At the r²SCAN level, LiTl3Mo2O8 in P63mc shows a centroid of the Li-projected phonon DOS of 441 cm⁻¹, a centroid of the Tl-projected phonon DOS of 43 cm⁻¹, a centroid of the Mo-projected phonon DOS of 282 cm⁻¹ and a centroid of the O-projected phonon DOS of 394 cm⁻¹.